Simulation summary

| Compound | Space group | Method | Result |
|---|---|---|---|
| CdAlGaTe4 | I-4 | SevenNet-l3i5 (machine-learned potential) | unit cell volume 474.4 Å³; number of formula units Z 2; volume per atom 33.89 Å³ |
| BeCdSi2P4 | Ama2 | PET-OMat-S (machine-learned potential) | unit cell volume (Z = 4) 624.2 Å³; volume per atom 19.50 Å³ |